Simulation summary

| formula | symmetry | functional | remark | result |
|---|---|---|---|---|
| PtB | P4/nmm | PET-OMAD-S (machine-learned potential) | doubtful: it relaxed to a cell whose proportions differ from the given one's by over 8% | volume of the conventional unit cell (Z = 2) 46.22 Å³ |
| CsAu₃Se₂ | C2/m | PBEsol | - | volume of the conventional unit cell (12 atoms) 355.8 Å³ |
| Ti₄CrAlN₂ | P6̄m2 | r2SCAN | doubtful | volume of the conventional unit cell 104.3 Å³; number of formula units Z 1; volume per atom 13.04 Å³ |
| ordered In₀.₄Al₀.₆P₀.₆As₀.₄ | Imm2 | PBEsol | - | volume of the conventional unit cell 464.9 Å³; number of atoms in the cell 20 |
| Sr₂Pd₃Sn₄ | Fmmm | r2SCAN | - | volume of the conventional unit cell (36 atoms) 869.4 Å³ |
| PbHg₄S₃Se₂ | C2/m | r2SCAN | - | volume of the conventional unit cell (20 atoms) 463.6 Å³ |
| GaAlP2 | Cm | PBEsol+D3 | - | volume of the conventional unit cell 487.7 Å³; number of atoms in the cell 24; volume per atom 20.32 Å³ |
| CdZnS₂ | P3m1 | PBE | - | volume of the conventional unit cell 92.06 Å³; number of formula units Z 1 |